Calculated properties

compound & space group & theory & result \\
\hline
barium strontium titanium oxide BaSrTi2O6 & I4mm, no. 107 & r2SCANh & unit cell volume (20 atoms) 247.4 Å³ \\
calcium aluminum selenide CaAl2Se4 & Cccm, no. 66 & PBEsol & cell volume V 682.6 Å³; number of atoms in the cell 28 \\
Mn4PAs3 & Pm, no. 6 & MACE-MPA-0 (machine-learned potential) & cell volume V (8 atoms) 109.5 Å³ \\
zirconium tungsten oxide ZrWO5 & I4mm, no. 107 & SCAN & conventional cell volume 272.1 Å³; number of formula units Z 2 \\
AlGa2NP2 & Cm, no. 8 & PBE & cell volume (Z = 2) 207.5 Å³; volume per atom 17.29 Å³ \\
vacancy-ordered double perovskite Cs2HfBr6 & Fm-3m & PBEsol & conventional cell volume 1254 Å³; number of formula units Z 4; volume per atom 34.84 Å³ \\
wurtzite-stannite SnHgAg2Se4 & - & HSEsol & volume of the unit cell (16 atoms) 434.9 Å³; volume per atom 27.18 Å³ \\
intermetallic Ti2Pd3Au4 & C2/m, no. 12 & r²SCAN & cell volume (Z = 2) 287.3 Å³ \\
barium zinc fluoride BaZnF4 & Cmc21, no. 36 & r2SCAN0 & unit cell volume 351.6 Å³; number of formula units Z 4; volume per atom 14.65 Å³ \\
HInO2 & Pmn21, no. 31 & LDA & unit cell volume (8 atoms) 76.16 Å³ \\
zinc manganese selenide ZnMnSe2 & R3m, no. 160 & r²SCAN & unit cell volume (hexagonal axes, Z = 3) 286.3 Å³ \\
rubidium praseodymium sulfide RbPrS2 & R-3m, no. 166 & r²SCAN & unit cell volume (hexagonal axes) 356.7 Å³; number of formula units Z 3 \\
sodium silver aluminum phosphide Na2AgAlP2 & Cmce, no. 64 & r2SCAN+rVV10 & volume of the unit cell 929.8 Å³; number of formula units Z 8; volume per atom 19.37 Å³ \\
TiSTe & P3m1, no. 156 & r2SCAN+D3(BJ) & unit cell volume 69.50 Å³; number of formula units Z 1; volume per atom 23.16 Å³ \\
Sc2PdZn & Immm & r²SCAN & unit cell volume (8 atoms) 145.4 Å³ \\
intermetallic Hf4RhIn & P4/mmm, no. 123 & LDA & cell volume (6 atoms) 115.8 Å³ \\
intermetallic TaGa2Al & I4/mmm, no. 139 & r2SCAN+SOC & conventional cell volume 123.6 Å³; number of formula units Z 2; volume per atom 15.46 Å³ \\
GeSe3S & P-1, no. 2 & r2SCAN+rVV10 & volume of the conventional unit cell (10 atoms) 273.3 Å³ \\
Sn4Ge10SiC & Pm, no. 6 & PET-OMAD-S (machine-learned potential) & unit cell volume 376.5 Å³; number of atoms in the cell 16 \\
intermetallic Fe2Pt3Ni3 & Cm, no. 8 & r²SCAN & unit cell volume 207.9 Å³; number of formula units Z 2; volume per atom 12.99 Å³ \\
Sr2NH & R3m, no. 160 & LDA & unit cell volume (hexagonal axes, 12 atoms) 223.1 Å³; volume per atom 18.59 Å³ \\
K2U2NpS6 & C2/m & r2SCAN+rVV10 & volume of the unit cell (Z = 2) 638.2 Å³ \\
Sc2Al2BiSb & I4mm & PET-OMat-S (machine-learned potential) & conventional cell volume 273.1 Å³; number of formula units Z 2 \\
LiAgSe & P4/nmm & PBE+D3(BJ) & cell volume (Z = 2) 104.6 Å³; volume per atom 17.43 Å³ \\
Zn2SiO4 & Pbam, no. 55 & r2SCAN+D3(BJ) & unit-cell volume 125.9 Å³; number of atoms in the cell 14 \\
Laves phase Bi2Cs & - & r²SCAN & cell volume 937.0 Å³; number of formula units Z 8 \\
Cl3F & Cmc21, no. 36 & r2SCAN+D3(BJ) & cell volume (16 atoms) 378.2 Å³; volume per atom 23.64 Å³ \\
δ-YH2 & - & rVV10 & conventional cell volume (12 atoms) 142.6 Å³; volume per atom 11.88 Å³ \\
B20 CrGe & P213 & PBEsol & volume of the conventional unit cell 103.8 Å³; number of formula units Z 4; volume per atom 12.98 Å³ \\
rubidium potassium sulfide Rb3K7S5 & C2, no. 5 & r²SCAN & conventional cell volume 1063 Å³; number of formula units Z 2 \\
HfTi2Ga & P4/mmm & PBEsol & unit cell volume 67.41 Å³; number of atoms in the cell 4; volume per atom 16.85 Å³ \\
MgLaScIn & F-43m & r²SCAN & unit-cell volume (Z = 4) 426.1 Å³; volume per atom 26.63 Å³ \\